Calculated properties

Compound; Space group; Method; Remark; Total magnetic moment [μB/formula unit]
BeHgMnSe₃; #44; DFT-LDA; not the ground state; 4.99
K₃Ca₁₂Bi₄Se₃Br₉; #223; r2SCAN meta-GGA; -; 0.00